{"formula": "Cd3BeSe4", "sg": "R3m", "xc": "r2SCAN+rVV10", "E_form [eV/atom]": -0.69}
{"formula": "Sc8Ti", "sg": "I4/mmm", "xc": "r2SCAN", "E_form [eV/atom]": 0.10}